V2ReTc (space group Fm-3m) was studied in r2SCAN, where its unit cell volume equals 219.2 Å³ and its number of formula units Z equals 4.

Within r2SCAN, MoIr (space group Pnma) is found to have a unit cell volume of 237.0 Å³ and a number of formula units Z of 8.

Within PBE, ZnSnO3 (space group R32) is found to have a unit cell volume (hexagonal axes, 30 atoms) of 357.0 Å³.

Cs2VF2I4 (space group I4/mmm) was studied in BEEF-vdW, where its volume of the unit cell equals 773.0 Å³ and its number of atoms in the cell equals 18.

Within LDA, MoReSe4 (space group P-6m2) (remark: doubtful) is found to have a unit-cell volume (Z = 1) of 114.0 Å³.

IrCuNi2Al4 (space group R-3m) was studied in PBEsol, where its unit cell volume (hexagonal axes) equals 299.5 Å³ and its number of formula units Z equals 3.

RbCaZrF7 (space group Cmcm) was studied in r2SCAN, where its cell volume V (40 atoms) equals 654.4 Å³.

Within r2SCAN, VNb2TaO8 (space group Cmm2) is found to have a unit-cell volume (Z = 2) of 277.6 Å³.

RuTiAl (space group I4mm) was studied in HSE06, where its unit cell volume (6 atoms) equals 87.30 Å³.

Within PBEsol, NaCa4Be5Si5 (space group P-6m2) is found to have a volume of the conventional unit cell of 278.7 Å³, a number of atoms in the cell of 15 and a volume per atom of 18.58 Å³.

W4Mo (space group C2/m) was studied in MACE-MPA-0 (machine-learned potential), where its unit cell volume equals 159.5 Å³, its number of formula units Z equals 2 and its volume per atom equals 15.95 Å³.

HfSn3Te4 (space group I4mm) was studied in rVV10, where its conventional cell volume equals 519.0 Å³ and its number of formula units Z equals 2.

Within r2SCAN, K4CaU3O12 (space group Im-3m) is found to have a conventional cell volume (40 atoms) of 636.4 Å³ and a volume per atom of 15.91 Å³.

Within r2SCAN+rVV10, CsRbTl2I8 (space group I-4) is found to have a unit-cell volume (24 atoms) of 1150 Å³.

TiWMo2Si8 (space group I-4m2) was studied in AM05, where its unit-cell volume (24 atoms) equals 319.3 Å³ and its volume per atom equals 13.30 Å³.

Within r2SCAN+U, Ni2VO4F (space group P21/c) is found to have a unit cell volume (32 atoms) of 405.4 Å³.